First-principles data

Crystal & Symmetry & Theory & Result \\
\hline
orthorhombic Bi1 Mo1 Ti2 Zr4 & Amm2, No. 38 & GGA-PBEsol & volume of the conventional unit cell 321.3 Å³; number of atoms in the cell 16; volume per atom 20.08 Å³ \\
L12 MgAg3 & Pm-3m & GGA-PBE & unit cell volume (Z = 1) 72.00 Å³ \\
Lu2Ir5B4 & Fmmm & PET-OMat-S (machine-learned potential) & unit-cell volume (Z = 4) 600.9 Å³ \\
monoclinic C2 O4 Pt1 & P21/c, No. 14 & DFT-LDA & unit-cell volume 163.1 Å³; number of atoms in the cell 14 \\
trigonal S3 Te1 V1 W1 & P3m1, No. 156 & PBE+D3(BJ) & unit cell volume (6 atoms) 110.2 Å³ \\
rhombohedral C1 Ge1 Pb2 & R3m, No. 160 & PET-OMat-S (machine-learned potential) & cell volume (hexagonal axes, Z = 3) 313.4 Å³ \\
TiMnRhGe & F-43m & HISS & unit cell volume (Z = 4) 206.8 Å³ \\
tetragonal Au3 Pt1 & P4/mmm, No. 123 & r2SCAN meta-GGA & conventional cell volume 67.64 Å³; number of formula units Z 1 \\